Simulation summary

| compound | symmetry | case | functional | remark | result |
|---|---|---|---|---|---|
| rhombohedral Ca7Si16O39 | R-3, No. 148 | - | r²SCAN, of the electrons alone, at long wavelengths | - | birefringence 0.089; refractive index 1.498 |
| orthorhombic Au2InSn | Pmmn, No. 59 | - | r2SCAN meta-GGA | - | reflectance (450 nm) 76 %; reflectance (550 nm) 78 %; reflectance (633 nm) 77 %; reflectance (650 nm) 76 % |
| chalcopyrite CuGaTe2 | I-42d | self-trapped hole | r²SCAN+rVV10 | no self-trapped carrier was found | trapping energy 0.00 eV |
| rhombohedral K3La3PtO8 | R-3m, No. 166 | - | r2SCAN meta-GGA | - | hole mass (in the ab plane) 1.9 m_e; hole mass (along c) 4.3 m_e |
| Mg6NiPt5 | Cmmm | - | r2SCAN meta-GGA | - | interband ε2 (0.5 eV) 15; interband ε2 (0.75 eV) 20; interband ε2 (1 eV) 24; interband ε2 (1.25 eV) 24; interband ε2 (1.5 eV) 23; interband ε2 (2 eV) 16 |
| monoclinic K2HgSnI4 | C2/m, No. 12 | - | r²SCAN + spin-orbit coupling | - | valence spin splitting 0.00 meV; valence spin splitting coefficient α 0.00 eV Å; conduction spin splitting 0.00 meV; conduction spin splitting coefficient α 0.00 eV Å |
| orthorhombic Ni2CrS4 | Imma, No. 74 | - | r²SCAN+rVV10 | - | volume 15.7 Å³/atom |
| triclinic C20H40CoN4O12 | P-1, No. 2 | - | r²SCAN+rVV10 | - | energy above hull 126 meV/atom; cohesive energy 4.44 eV/atom; density 1.47 g/cm³ |